1. Ti3Nb2Mo [P21/m]: PBEsol line resistivity at 8 nm linewidth and 300 K (square cross-section) 57.2 uOhm cm